Simulation summary

RbAlMoI7 in P2_1, no. 4 by r2SCAN+rVV10 -> total magnetic moment 0.00 μB per formula unit
Cs2ZnBr4 in Pnma by r2SCAN+rVV10 -> total magnetic moment 0.00 μB per formula unit
Lu3N2 in R-3m by r²SCAN -> total magnetic moment 0.67 μB per formula unit
Li2BaPd in P4/nmm by PBE -> total magnetic moment 0.00 μB per formula unit
Mg13GaTe7Se7 in R3, no. 146 by HSEsol -> total magnetic moment 0.00 μB per formula unit
Cs2TlGaF6 in Fm-3m, no. 225 by r²SCAN -> total magnetic moment 0.00 μB per formula unit
La2Ni2O5 in C2/c, no. 15 by r2SCAN+U -> total magnetic moment 0.00 μB per formula unit
Pd2AuHg in Fm-3m, no. 225 by PBE -> total magnetic moment 0.00 μB per formula unit
MgZr(BO3)2 in C2/c, no. 15 by r²SCAN -> total magnetic moment 0.00 μB per formula unit
ZrVI6 in P-31m by mBJ (remark: not the ground state) -> total magnetic moment 3.00 μB per formula unit
MoZn4In7Sn4Sb15Br in P1, no. 1 by r2SCANh -> total magnetic moment 3.00 μB per formula unit
WMo2Te6 in P-6m2, no. 187 by r2SCAN+D4 -> total magnetic moment 0.00 μB per formula unit
PtSb2S4 in C2/m, no. 12 by r2SCAN+rVV10 -> total magnetic moment 0.00 μB per formula unit
Ti3GeO8 in Cmmm, no. 65 by r2SCAN+rVV10 -> total magnetic moment 0.00 μB per formula unit
EuRuO4 in Pbcn, no. 60 by r²SCAN -> total magnetic moment 0.00 μB per formula unit
MnFeCoNi9 in P4mm, no. 99 by PBEsol (remark: another spin order may be lower) -> total magnetic moment 13.20 μB per formula unit